Computed values

PBEsol+DMFT at 600 K with a fixed double counting, paramagnetic gives Ca3Ti2VN6 [P2_1/m] (double counting: fixed, bands: pbesol, kelvin: 600) a DMFT bandgap E_g in the PM phase of 0.0 eV, a m*/m_DFT from DMFT of 1.39, a Sommerfeld constant per formula unit calculated within DMFT of 7.2 mJ/(mol K²), a largest PM-state long-lived site magnetic moment along one axis calculated with DMFT of 0.32 Bohr magnetons and a largest instantaneous local magnetic moment along one axis from DMFT of 1.66 Bohr magnetons.
r²SCAN shifted to the HSE06 gap gives ZnP2N4 [R-3] a zero-frequency electronic refractive index of 2.03, an ion-clamped dielectric constant of 4.13, a refractive index n (λ = 589 nm) of 2.06, a Δn(λ → ∞) of 0.026, a birefringence value (Δn) at λ = 589 nm of 0.027 and a ν_d of 47.
DFT-r2SCAN predicts that DyMn12 [I-4m2] has a Bader partial charge averaged over Dy sites of 1.53 e and a Bader partial charge averaged over Mn sites of -0.13 e.
r²SCAN+U predicts that Na2TlCeBr6 [R3] has a calculated E_g^dir of 2.14 eV and a calculated band gap including spin-orbit coupling of 2.05 eV.
the study of doping limits (r²SCAN+rVV10, against HSE06's band edges) predicts that Ga4SnSb2Se [I-42m] has a depth of the n-type pinning level below the bottom of the conduction band of 0.45 eV, an E_F − E_V at the p-type doping limit of 0.16 eV and a lower of the n-type and p-type doping limits of 0.16 eV.
r²SCAN+rVV10 predicts that KNa2Sb [Fm-3m] (T = 300 K) has a κ_ph of 1.5 W/m-K, a κ_lat without phonon-isotope scattering of 1.5 W/m-K, a lattice contribution to the thermal conductivity with 100 nm grains of 1.3 W/m-K, a lattice component of thermal diffusivity of 1.0 mm²/s, a C_V/V of 1.43 MJ/(m³ K) and a heat-capacity-weighted anharmonic linewidth-to-frequency ratio in percent of 4.6.
DFT-r2SCAN predicts that Na2V3SeS6 [Amm2] has a DOS effective mass m_d* of the conduction band of 0.94 m0, a N_c at room temperature of 2.3e+19 cm⁻³, a CB1–CB2 separation within the CBM spin channel of 0.17 eV, a m_h of 3.4 m0, a valence-band density-of-states effective mass of 5.1 m0 and a valence band effective density of states N_v at room temperature of 2.9e+20 cm⁻³.
HSE06 with spin–orbit coupling gives electrons in TlAs2O6 [P-31m] an absolute Seebeck coefficient S(T = 300 K) at doping level N = 1e+18 cm⁻³ of -338 μV/K, an absolute Seebeck coefficient S(T = 300 K) at doping level N = 1e+19 cm⁻³ of -156 μV/K and an absolute Seebeck coefficient S(T = 300 K) at doping level N = 1e+20 cm⁻³ of -44 μV/K.